First-principles data

1. rock-salt HfN [Fm-3m]: PBE+D3 v<sub>L</sub> 5.96 km/s, v<sub>T</sub> 3.41 km/s, characteristic Debye temperature Θ 492 K; vs experiment: Debye temperature 291 K (NaCl type, 298 K, diffraction, X-ray Debye-Waller factors)